Calculated properties

Formula & Space group & Case & Functional & Remark & Result \\
\hline
CdHgTe2 & Pmc2_1 & - & hybrid DFT (HSE06) & - & lattice constant a 4.643 Å; lattice constant b 8.017 Å; lattice constant c 7.604 Å; density 6.667 g/cm³; mean distance to the nearest neighbour 2.840 Å; mean distance from Hg to its 4 nearest neighbours 2.844 Å \\
ScInSeS & R3m & - & DFT (r2SCAN) & - & largest Pockels coefficient 22.6 pm/V; largest n3r 764 pm/V; largest n3r over the permittivity along the field 15.5 pm/V \\
Cs2TiF4Cl2 & C2/m & (010) slab, 13.7 Å thick layer & DFT-LDA & - & surface electron affinity 4.19 eV \\
Ca2NiN2 & C2/m & - & DFT (r2SCAN) & - & formation energy -0.73 eV per atom \\
Rb16K16NaO8Cl15 & P2 & - & hybrid DFT (HSE06) & - & computed band gap 1.58 eV \\
BaMnF4 & Cmc21 & - & r2SCAN+U & - & vibrational free energy (50 K) 38 meV/atom; vibrational free energy (100 K) 35 meV/atom; vibrational free energy (200 K) 18 meV/atom; vibrational free energy (298 K) -9 meV/atom; vibrational free energy (600 K) -133 meV/atom; vibrational free energy (1000 K) -355 meV/atom \\
BaSr2As2 & P-3m1 & - & r2SCAN+rVV10 & - & formation energy -1.35 eV per atom \\
La6PtSn2 & P-62m & (11-20) slab, terminated by La over 2 La & DFT (r2SCAN) & - & work function 2.81 eV \\
YNbF6 & Pm & - & DFT (r2SCAN) & - & volume 14.8 Å³ per atom \\
Hf3IrAl3Ge2 & P-62m & - & DFT (r2SCAN) & - & states at the Fermi level 0.57 per eV per atom \\
MgPdTeO6 & P-31c & - & DFT (r2SCAN) & - & rms displacement along one axis at 0 K (Mg) 0.054 Å; rms displacement along one axis at 0 K (Pd) 0.029 Å; rms displacement along one axis at 0 K (Te) 0.028 Å; rms displacement along one axis at 0 K (O) 0.052 Å \\
Sc5Rh6Cu & Immm & - & DFT (r2SCAN) & - & reflectance (450 nm) 39 %; reflectance (550 nm) 48 %; reflectance (633 nm) 54 %; reflectance (650 nm) 56 % \\
CoCr3Te8 & C2/m & - & r2SCAN+rVV10 & - & electrons per atom (filled shells, Co 3d) 7.9; band centre from the Fermi level (filled shells, Co 3d) -1.55 eV; electrons per atom (filled shells, Cr 3d) 5.0; band centre from the Fermi level (filled shells, Cr 3d) -1.90 eV; electrons per atom (filled shells, Te 5s) 1.8; band centre from the Fermi level (filled shells, Te 5s) -11.07 eV \\
luzonite-type InGa3As4 & - & (210) slab, terminated by As over InGa, from the bulk band edges & r2SCAN+rVV10 & - & surface electron affinity 4.06 eV \\
ferroelectric LiTaO3 & R3c & Cl atom occupying an O lattice site (Cl_O) & hybrid DFT (HSE06) & further charges may be stable & zero phonon line (hole capture at charge 0) 5.10 eV; relaxation energy (hole capture at charge 0) 0.89 eV; mean phonon energy (hole capture at charge 0) 87 meV; lower bound on the Huang Rhys factor (hole capture at charge 0) 10.2; classical barrier to nonradiative capture (hole capture at charge 0) 5.02 eV; emission peak if radiative (hole capture at charge 0) 4.22 eV \\
HoRh(111) on a scandium disilicate (010) substrate & - & - & r2SCAN+rVV10 & this method failed a lab check: work of separation & work of separation 2.02 J/m² \\
Y3Pd2Si3 & Cmcm & - & HSE06 + spin-orbit coupling & - & undoped conductivity over relaxation time (c, 300 K) 49 ×10¹⁸ per Ω m s; undoped conductivity over relaxation time (c, 600 K) 50 ×10¹⁸ per Ω m s; undoped conductivity over relaxation time (c, 900 K) 51 ×10¹⁸ per Ω m s \\
Ir3NiCu2 & P4mm & - & PET-OMat-S (machine-learned potential) & - & bulk modulus 226 GPa \\
CsSmGeS4 & P2_12_12_1 & - & r2SCAN+rVV10 and r2SCAN & - & largest longitudinal e 0.01 C/m²; largest longitudinal d 0.1 pC/N; largest shear d 2.9 pC/N; size of hydrostatic d 0.0 pC/N; largest longitudinal g 0.9 mV m/N; largest thickness coupling k2 0.0 % \\
Al2CrS4 & I-4 & - & r2SCAN shifted to the HSE06 gap & - & computed onset above band gap 0.03 eV; onset of direct absorption at 10 per μm 2.97 eV; direct absorption at 589 nm 0.00 per μm; efficiency of an ideal solar cell 0.5 μm thick by direct absorption 10.4 % \\
Pm-3m TiIr3(100) on F-43m ScNiBi(100) & - & - & r2SCAN+rVV10 & this method failed a lab check: work of separation & work of separation 3.56 J/m² \\
cesium tellurium chloride (111) on a hexagonal molybdenum ditelluride (0001) substrate & - & - & r2SCAN+rVV10 & - & work of separation 0.28 J/m²; shortest distance across 3.91 Å; interface dipole -0.26 eV \\
L12 Pt3Pb & Pm-3m & - & DFT (r2SCAN) & - & field gradient Vzz (Pb) 0.00 ×10²¹ V/m² \\
BiNbSe & C2/m & - & DFT (r2SCAN) & - & volume 24.1 Å³ per atom \\
SnGeSe2 & P21/m & - & r2SCAN+rVV10 & - & layer thickness between outermost nuclei 2.77 Å; layer spacing in the crystal 5.64 Å; shortest contact between layers 3.40 Å \\
TiSn3O8 & Immm & - & DFT (r2SCAN) & - & highest phonon frequency 787 cm-1; highest longitudinal phonon frequency at gamma 774 cm-1; mean phonon frequency 384 cm-1; Debye temperature of the mean phonon frequency 736 K; widest phonon gap 0 cm-1; zero point energy 71.4 meV/atom \\
AgVO(AsO4) & P2_1/c & - & r2SCAN+U & - & hole mass (at 3° from the normal to the bc plane) 3.0 m_e; hole mass (along b) 11 m_e; hole mass (at 3° from c) 20 m_e \\
Mg3Mn5O4(BO3)4 & P1 & - & r2SCAN+U & - & elastic constant (C24) -2.0 GPa; elastic constant (C25) -10.8 GPa; elastic constant (C26) 0.1 GPa; elastic constant (C34) 1.0 GPa; elastic constant (C35) -17.4 GPa; elastic constant (C36) -0.4 GPa \\
LuAlSi & Cmcm & - & DFT (r2SCAN) & - & electrons per atom (filled shells, Si 3p) 3.0; band centre from the Fermi level (filled shells, Si 3p) -3.28 eV \\
film of rhodium monoarsenide on gallium nitride (10-10) & - & - & r2SCAN with HSE06 band edges & this method failed its lab check & electron barrier 1.25 eV; hole barrier 1.90 eV \\
La3Ge2Si & Cmcm & - & DFT (r2SCAN) & - & formation energy -0.90 eV per atom \\
CuBeAuSiTe4 & I-4 & temperature: 300 & r2SCAN+rVV10 & - & lattice thermal conductivity along c at 300 K by the Boltzmann equation in r2SCAN 1.43 W/(m K) \\